Crystal; Symmetry; Method; Remark; Ratio of largest to smallest principal lattice thermal conductivity at room temperature from the phonon Boltzmann equation at the r²SCAN level; Lowest directional κL at room temperature (r2SCAN, phonon BTE) [W/mK]; r²SCAN-calculated mean κph at room temperature [W/mK]
cubic GaMn4CuS8; F-43m; Boltzmann equation in r2SCAN; "without scattering by electrons or spins; metallic, and in good metals electrons carry most of the heat; the lattice part leaves out scattering by electrons, so may be too high"; 1.00; 6.01; 6